Simulation summary

With DFT-r2SCAN, we obtain for cubic perovskite barium titanate a unit-cell volume (5 atoms) of 63.70 Å³.
Calculations on FeH₆Pb₂ in Fm3̄m, No. 225 with DFT (LDA) yield a unit-cell volume of 371.8 Å³ and a number of formula units Z of 4.
With MACE-MPA-0 (machine-learned potential), we obtain for BGaS₄Sr in P4/nbm, No. 125 a unit-cell volume (Z = 2) of 315.4 Å³.
With DFT-PBE, we obtain for GaLaMg in P6̄2m, No. 189 a unit-cell volume (Z = 3) of 231.6 Å³ and a volume per atom of 25.73 Å³.
Calculations on PtRhCu2 in Cmmm with HISS yield a unit-cell volume (8 atoms) of 105.8 Å³.
With SevenNet-l3i5 (machine-learned potential), we obtain for GaN₄Sc₃ in Pm3̄m, No. 221 a unit-cell volume (8 atoms) of 89.79 Å³.
With DFT-PBE, we obtain for Hf₂O₈TiZr in Pmm2, No. 25 a unit-cell volume of 132.5 Å³ and a number of formula units Z of 1.
With SCAN+rVV10, we obtain for CaSSe₃Zn₃ in P3m1, No. 156 (remark: doubtful: the cell isn't fully relaxed) a unit-cell volume of 192.8 Å³, a number of formula units Z of 1 and a volume per atom of 24.10 Å³.
With DFT-PBEsol, we obtain for ZrNbCN in P4/mmm a unit-cell volume of 45.74 Å³ and a number of atoms in the cell of 4.
With PET-OMat-S (machine-learned potential), we obtain for ScNbSi2 in Pmn21 a unit-cell volume of 133.1 Å³, a number of atoms in the cell of 8 and a volume per atom of 16.64 Å³.
With r2SCAN+rVV10, we obtain for antiperovskite AsMg₃N a unit-cell volume (Z = 1) of 73.85 Å³ and a volume per atom of 14.77 Å³.
Calculations on In₂Pt₃ in P6₃/mmc, No. 194 with DFT-r2SCAN yield a unit-cell volume (Z = 4) of 378.5 Å³.
Calculations on wurtzite cadmium telluride with DFT-PBE yield a unit-cell volume (4 atoms) of 143.7 Å³.
With DFT-PBE, we obtain for CoMnPd in I4mm, No. 107 a unit-cell volume (Z = 2) of 80.10 Å³.
With DFT-PBEsol, we obtain for Sc7Al3 in Immm a unit-cell volume (Z = 2) of 418.2 Å³.
With r2SCAN+rVV10, we obtain for Mo₄S₂SeTe₅ in Cm, No. 8 a unit-cell volume (24 atoms) of 556.4 Å³ and a volume per atom of 23.18 Å³.
With DFT-PBEsol, we obtain for TaAsO in P21/c a unit-cell volume of 182.3 Å³ and a number of atoms in the cell of 12.
Calculations on Fe₂Sb in P4/nmm, No. 129 with HSE03 yield a unit-cell volume of 101.0 Å³ and a number of atoms in the cell of 6.
Calculations on OSb₂Sr₅Te in P4/mmm, No. 123 with r2SCAN+rVV10 yield a unit-cell volume (Z = 1) of 289.4 Å³.
With DFT (LDA), we obtain for Al₂MgS₂Se₂ in C2, No. 5 a unit-cell volume (Z = 2) of 313.4 Å³.
With DFT-PBEsol, we obtain for C₅Hf₄W in R3̄m, No. 166 a unit-cell volume (hexagonal axes) of 352.2 Å³ and a number of formula units Z of 3.
Calculations on AgBr₄Na₃ in Pm3̄m, No. 221 with PET-OMAD-S (machine-learned potential) yield a unit-cell volume (8 atoms) of 199.2 Å³.
Calculations on CsLaSeTe in R3m, No. 160 with AM05 yield a unit-cell volume (hexagonal axes, Z = 3) of 468.3 Å³.
Calculations on Cs2Rb2PtAg2 in I212121 with DFT-r2SCAN yield a unit-cell volume (Z = 4) of 1189 Å³.
With MACE-MPA-0 (machine-learned potential), we obtain for AlAs₂Ga₃Sb₂ in C2, No. 5 a unit-cell volume of 424.4 Å³ and a number of formula units Z of 2.
Calculations on BaGaSi in P6̄m2, No. 187 with DFT-r2SCAN yield a unit-cell volume of 80.20 Å³ and a number of formula units Z of 1.
Calculations on BiP₂Sn in R3̄m, No. 166 with DFT-r2SCAN yield a unit-cell volume (hexagonal axes, 12 atoms) of 275.3 Å³ and a volume per atom of 22.94 Å³.
Calculations on AsO₆SrV in P312, No. 149 with DFT-PBEsol yield a unit-cell volume of 113.4 Å³ and a number of formula units Z of 1.
Calculations on GeS in Cmcm with r2SCAN+rVV10 yield a unit-cell volume (Z = 4) of 191.6 Å³ and a volume per atom of 23.95 Å³.
Calculations on Ca₂GeIr₂ in Immm, No. 71 with DFT-r2SCAN yield a unit-cell volume (Z = 2) of 203.9 Å³ and a volume per atom of 20.39 Å³.
With DFT-r2SCAN, we obtain for CuLa₂Ni₃Sb₄ in P4̄m2, No. 115 a unit-cell volume (Z = 1) of 205.3 Å³ and a volume per atom of 20.53 Å³.
With DFT-r2SCAN, we obtain for Cs2WO4 in Pnma a unit-cell volume of 657.2 Å³, a number of formula units Z of 4 and a volume per atom of 23.47 Å³.